crystal  space group  theory  result
BaPdF6  Fm-3m  r²SCAN+SOC  unit cell volume (Z = 4) 716.9 Å³; volume per atom 22.40 Å³
HoMoN2  Pnma  DFT (r2SCAN)  unit-cell volume (Z = 4) 189.0 Å³
Mg2Hf3N2  R-3m  DFT (r2SCAN)  unit cell volume (hexagonal axes, Z = 3) 340.8 Å³
A15 Mo  -  DFT (r2SCAN)  conventional cell volume 127.0 Å³; number of atoms in the cell 8
Au2AgIn  P3m1  SevenNet-l3i5 (machine-learned potential)  unit cell volume 78.01 Å³; number of formula units Z 1; volume per atom 19.50 Å³
Ba2SnVO6  I4/mmm  r²SCAN+U  unit cell volume 265.2 Å³; number of formula units Z 2
Ga2Al4N3As3  Pmm2  hybrid DFT (HSE06)  volume of the conventional unit cell 187.9 Å³; number of atoms in the cell 12; volume per atom 15.66 Å³
beta-K2SO4-type Tl2SeO4  -  optB86b-vdW  unit cell volume 523.0 Å³; number of formula units Z 4
Bi2Te2ClI  P3m1  PET-OMAD-S+D3(BJ) (machine-learned potential)  unit cell volume 193.3 Å³; number of formula units Z 1
Sn3Bi  Immm  r²SCAN+rVV10  volume of the conventional unit cell 229.0 Å³; number of formula units Z 2; volume per atom 28.63 Å³
perovskite KNiF3  -  SevenNet-l3i5 (machine-learned potential)  unit cell volume 67.63 Å³; number of atoms in the cell 5; volume per atom 13.53 Å³
H3PO4  R3  r²SCAN+rVV10  cell volume V (hexagonal axes) 249.6 Å³; number of formula units Z 3; volume per atom 10.40 Å³